GdTa₃O₉ [Pnma] | r2SCAN | volume of the unit cell (52 atoms): 613.1 Å³
Mg₃FeInN₄ [C222₁] | r2SCAN | conventional cell volume: 463.0 Å³ | number of formula units Z: 4
VMoCo₈ [P4/m] | SevenNet-0 (machine-learned potential) | volume of the unit cell (Z = 1): 111.9 Å³
Rb₂InRhO₄ [P3̄m1] | r2SCAN | unit cell volume (8 atoms): 115.4 Å³ | volume per atom: 14.43 Å³
LaV2Al20 [Fd-3m] | vdW-DF-cx | unit cell volume (184 atoms): 3073 Å³
Sn2C [I-4m2] | PET-MAD-S 1.6 (machine-learned potential) | unit cell volume (Z = 4): 259.4 Å³
SnGeO₂ [P2₁] | r2SCAN | conventional cell volume: 130.5 Å³ | number of formula units Z: 2
Bi5Ru2O12 [C2/m] | r2SCAN | conventional cell volume: 547.2 Å³ | number of formula units Z: 2